First-principles data

r²SCAN predicts that Al3 Ir2 (#164) has an Ir 5d PDOS at EF (states/eV/Ir atom) of 0.63 and an Al 3p PDOS at EF (states/eV/Al atom) of 0.36.